DFT results

1. orthorhombic SrYCuTeSe₂ (Cmcm): r²SCAN+rVV10 me*[100] 0.33 m_e, electron effective mass along the c axis 1.1 m_e, effective electron mass in the b direction 1.6 m_e
2. orthorhombic Zn₂(PO₄)(OH) (Pnnm): r²SCAN electron effective mass along the c axis 0.42 m_e, effective electron mass in the b direction 0.42 m_e, me*[100] 0.47 m_e
3. orthorhombic Rb₂CoCrSe₄ (Fddd): r²SCAN+rVV10 me*[100] 1.7 m_e, effective electron mass in the b direction 5.5 m_e
4. TlAgFe2Cl8 (R-3): r²SCAN+U+rVV10 effective mass of electrons in the (001) plane 13 m_e, electron effective mass along the c axis 49 m_e
5. monoclinic BaSr₂Sn₃O₉ (C2): r²SCAN effective electron mass at 5° to the [10−1] direction 0.28 m_e, electron mass transverse to that direction 0.32 m_e
6. monoclinic K₂Te₄O₉ (P2₁/c): r²SCAN conduction-band effective mass along the [101] axis 1.1 m_e, effective electron mass in the b direction 1.6 m_e, effective electron mass at 3° to the [10−1] direction 8.2 m_e
7. trigonal PbCrOsO₆ (P312): r²SCAN effective mass of electrons in the (001) plane 0.76 m_e, electron effective mass along the c axis 4.1 m_e
8. orthorhombic CsRbHBr₃ (Cmcm): r²SCAN+rVV10 electron effective mass along the c axis 0.36 m_e, me*[100] 0.44 m_e, effective electron mass in the b direction 0.47 m_e
9. orthorhombic CsSmCdSe₃ (Cmcm): r²SCAN+rVV10 me*[100] 0.30 m_e, electron effective mass along the c axis 0.97 m_e, effective electron mass in the b direction 1.1 m_e
10. trigonal KP₂TeO₈ (P-3): r²SCAN effective mass of electrons in the (001) plane 2.1 m_e, electron effective mass along the c axis 3.6 m_e
11. monoclinic C₁₂H₈CuN₈NiO₄ (C2/c): r²SCAN+rVV10 effective mass mn* for electrons 14° away from the c axis 40 m_e
12. monoclinic GeTaF₇ (P2₁): r²SCAN+rVV10 effective mass of conduction electrons along a direction inclined 20° to the reciprocal lattice vector a* 6.8 m_e, effective electron mass in the b direction 8.6 m_e, effective electron mass at 15° to the [10−1] direction 14 m_e
13. orthorhombic Bi₃AlTe₆ (Cmc2₁): r²SCAN+rVV10 me*[100] 0.12 m_e, effective electron mass in the b direction 0.38 m_e, electron effective mass along the c axis 1.7 m_e
14. trigonal Cs₂LiGaF₆ (P-3m1): r²SCAN effective mass of electrons in the (001) plane 0.54 m_e, electron effective mass along the c axis 0.50 m_e
15. orthorhombic K₃SnIrCl₈ (Pmn2₁): r²SCAN+rVV10 me*[100] 1.6 m_e, effective electron mass in the b direction 2.4 m_e, electron effective mass along the c axis 4.6 m_e
16. monoclinic Ba₈Cr₃N₈ (C2/m): r²SCAN effective electron mass at 21° to the [101] direction 1.7 m_e, effective electron mass in the b direction 4.4 m_e, effective electron mass at 27° to the [10−1] direction 17 m_e
17. orthorhombic Gd₃O₄Br (Cmcm): r²SCAN me*[100] 0.56 m_e, electron effective mass along the c axis 0.85 m_e, effective electron mass in the b direction 1.0 m_e
18. tetragonal K₂NaPdF₆ (I4/mmm): r²SCAN effective mass of electrons in the (001) plane 2.1 m_e, electron effective mass along the c axis 10 m_e
19. monoclinic Rb₃Ce₂CrS₆ (C2/m): r²SCAN+rVV10 effective electron mass at 2° to the [10−1] direction 2.2 m_e, effective electron mass in the b direction 11 m_e, effective electron mass at 5° to the [101] direction 14 m_e
20. monoclinic Bi(AsF₆)F₂ (P2₁/m): r²SCAN+rVV10 conduction-band effective mass along the [101] axis 0.86 m_e, effective electron mass in the b direction 0.92 m_e, effective electron mass at 6° to the [10−1] direction 1.4 m_e
21. orthorhombic Cs₂CrI₂Cl₂ (Cmce): r²SCAN+U+rVV10 electron effective mass along the c axis 2.8 m_e, me*[100] 3.1 m_e, effective electron mass in the b direction 5.0 m_e
22. monoclinic CuCrHfS₄ (Cm): r²SCAN effective electron mass in the b direction 0.33 m_e, effective electron mass at 15° to the [10−1] direction 0.86 m_e, effective electron mass at 24° to the [101] direction 5.2 m_e
23. monoclinic KNa₂NiO₂ (P2₁/c): r²SCAN conduction-band effective mass along the [101] axis 10 m_e
24. triclinic C₁₀H₁₄Cl₂N₂O₂Pd (P-1): r²SCAN+rVV10 effective electron mass at 5° to the [111] direction 4.7 m_e, effective electron mass at 10° to the [11−1] direction 6.9 m_e
25. triclinic LaCoN₃ (P-1): r²SCAN effective electron mass at 27° to the [10−1] direction 0.32 m_e, effective electron mass at 16° to the [1−11] direction 1.1 m_e, electron effective mass me* (11° off the b-axis) 1.7 m_e
26. monoclinic Li₂CeAcSe₄ (P2/m): r²SCAN+rVV10 effective electron mass in the b direction 2.5 m_e, effective mass mn* for electrons 10° away from the a axis 2.7 m_e, electron effective mass at 10° from the normal to the ab plane 5.6 m_e
27. tetragonal CuGa₅S₈ (P-42m): r²SCAN effective mass of electrons in the (001) plane 0.24 m_e, electron effective mass along the c axis 0.28 m_e
28. tetragonal BeSb₂O₆ (P4₂/mnm): r²SCAN effective mass of electrons in the (001) plane 0.34 m_e, electron effective mass along the c axis 0.29 m_e
29. tetragonal La₅As₄N (I4): r²SCAN+rVV10 effective mass of electrons in the (001) plane 0.15 m_e, electron effective mass along the c axis 1.9 m_e
30. Tl2ZnSnBr6 (R-3): r²SCAN+rVV10 effective mass of electrons in the (001) plane 0.36 m_e, electron effective mass along the c axis 0.39 m_e
31. trigonal ZnTcF₆ (P-31c): r²SCAN effective mass of electrons in the (001) plane 11 m_e, electron effective mass along the c axis 26 m_e
32. trigonal CsKGeF₆ (P312): r²SCAN effective mass of electrons in the (001) plane 0.62 m_e, electron effective mass along the c axis 0.61 m_e